Crystal; Space group; Method; Result
Rh2Zn13; P-1, no. 2; r2SCAN; "conventional cell volume (Z = 1) 211.6 Å³; volume per atom 14.11 Å³"
Hf2Zr2S7Se; Cm, no. 8; rev-vdW-DF2; "conventional cell volume 541.5 Å³; number of atoms in the cell 24"
CaB2Se4; Cccm, no. 66; PBEsol; "conventional cell volume 570.2 Å³; number of atoms in the cell 28; volume per atom 20.36 Å³"
LiCl; Pm-3n, no. 223; r2SCAN; "conventional cell volume 306.8 Å³; number of formula units Z 6"